{"compound": "Pt2Ti4N3", "space_group": "P-3m1", "method": "DFT-r2SCAN", "G [GPa]": 112, "tensile modulus [GPa]": 292}